Calculated properties

compound  symmetry  case  method  remark  result  experiment
YAlB4  Pbam  -  r2SCAN meta-GGA  -  CIELAB lightness 73; colour parameter a* 1; CIE 1976 b* coordinate 4; C* 5  -
Nb4AuGaC2  P-6m2  -  r2SCAN meta-GGA  -  ρph(300 K) in the ab plane 21.08 uOhm cm; phonon resistivity ρph parallel to c at T = 300 K 138.1 uOhm cm; λep 0.363; electronic MFP λe (T = 300 K) 6.348 nm  -
Ca2InVO6  P21/c  -  r2SCAN meta-GGA  -  frequency of the highest polar LO mode 729 cm⁻¹  -
Sc6AsS4  Cmcm  -  r2SCAN meta-GGA  -  plasma energy ħω_p 2.35 eV; root-mean-square Fermi velocity 2.52 ×10⁵ m/s; figure of merit ρ0λ 25.0 ×10⁻¹⁶ Ω m²; lowest Drude plasma frequency 2.13 eV; plasma frequency along the direction where it is highest 2.53 eV; figure of merit ρλ along the optimal transport axis 23.0 ×10⁻¹⁶ Ω m²  -
Fe9O10  P-1  -  r²SCAN+U  -  total magnetic moment per atom 0.32 μB per atom  -
Na2Tl3RhF9  P-3m1  -  r2SCAN meta-GGA  -  total magnetic moment per atom 0.00 μB per atom  -
VFeB  Pmma  -  r2SCAN meta-GGA  -  average Bader charge of V 1.20 e; average Bader charge of Fe -0.17 e; average Bader charge of B -1.03 e  -
V6CrCo  Pm-3  -  r2SCAN meta-GGA  -  average Bader volume of V 11.6 Å3; average Bader volume of Cr 15.4 Å3; average Bader volume of Co 16.4 Å3  -
PdAgAl2  P4/mmm  -  r2SCAN meta-GGA  -  volume-specific absorption cross-section σ_abs/V of a small sphere in H₂O (400–700 nm) 16 μm²/μm³; volume-specific absorption cross-section σ_abs/V of a small sphere in H₂O (700–1350 nm) 7.8 μm²/μm³  -
Ga5Al2P4Sb3  Cm  neutral Ga-on-P antisite (site 1 of 4), 42-atom cell  DFT-LDA  doubtful  total spin magnetic moment of the cell 0.108 μB; highest spin moment of any atom 0.027 μB  -
RbNiNp2S4  Cmcm  -  r2SCAN meta-GGA  -  DOS at EF with SOC 0.40 per eV per atom  -
Co2MnSi (110) (Fm-3m)/Si3N4 (10-10) (P63/m) interface  -  -  r²SCAN+rVV10 with HSE06 band edges  this method failed a lab check: a barrier's change between two metals on one substrate  Schottky barrier height for electrons 3.75 eV; Schottky barrier height for holes 2.04 eV  -
CsTlAg2Br4  I222  -  r²SCAN+rVV10  -  computed direct gap Eg^dir 2.99 eV; computed band gap including spin-orbit coupling 2.30 eV  -
Na2FeAlSi4O12  C2  -  r²SCAN+U shifted to the HSE06 gap  -  optical absorption edge at 1 μm⁻¹ (direct transitions only) 4.34 eV; computed blueshift of the absorption onset from the bandgap 0.01 eV; optical absorption edge at 10 μm⁻¹ (direct transitions only) 4.73 eV; direct-transition absorption coefficient α(589 nm) 0.00 per μm; maximum theoretical PV efficiency for a 0.5-micrometer-thick absorber (direct absorption only) 0.0 %  -
CdHg2Zn2Se5  Imm2  -  r2SCAN meta-GGA  -  lowest optical phonon frequency at Γ (imaginary shown as negative) 10.33 cm⁻¹; Tr(κL)/3 at 300 K 0.889 W/(m·K); average lattice thermal conductivity of the isotopically pure crystal at 300 K 0.902 W/(m·K)  -
LaPd7  Fm-3m  -  r2SCAN meta-GGA  -  real permittivity ε′ at 633 nm -2.7; ε″(633 nm) 12  -
Bi2MgO4  C2/m  Pb on Bi's site, in the growth that favours it most  r²SCAN with HSE06 band edges  -  E_f(q = 0, EF = E_VBM) 1.07 eV; E_f(q = -1, EF = E_VBM) 2.15 eV  -
TiNi7  Fm-3m  -  r2SCAN meta-GGA  -  mean atomic volume 11.0 Å³/atom  -
Rb3TiSe3  C2/m  -  r²SCAN+rVV10  -  ΔE to next VB (same spin) 1.93 eV  -
La2SiO5  P21/c  interstitial O, in the growth that favours it most  r²SCAN with HSE06 band edges  -  E_f(q = 0, EF = E_VBM) 1.87 eV; E_f(q = -1, EF = E_VBM) 5.04 eV; E_f(q = -2, EF = E_VBM) 7.83 eV  -
Ni2GeSi (10-1)  P21/m  terminated by Ge over Si  r2SCAN meta-GGA  -  directionally averaged tensile surface stress 2.9 N/m  -
MgRe2N4  P2  -  r2SCAN meta-GGA  -  mass density 9.79 g/cm³; cohesive energy (E_coh) 5.67 eV atom⁻¹  -
SrCaF4  P4/mmm  -  r2SCAN meta-GGA  -  Pugh's ratio B/G 2.11; vl 5.89 km/s; transverse acoustic velocity 3.17 km/s; average speed of sound 3.54 km/s; T_Debye 430 K; minimum lattice contribution to the thermal conductivity 1.1 W/(m·K)  Ca0.5Sr0.5F2 (alloy, Fm-3m): Debye temperature 346 K (diffraction, X-ray Debye-Waller factor)
Zr(PO4)F  C2/c  -  r2SCAN meta-GGA  -  principal EFG component Vzz at the Zr site 14.1 ×10²¹ V/m²; EFG asymmetry (Zr) 0.21; magnitude of e²qQ/h at the Zr site 60.2 MHz; max. NQR freq. (Zr) 17.9 MHz; principal EFG component Vzz at the P site -1.00 ×10²¹ V/m²; EFG asymmetry (P) 0.80  -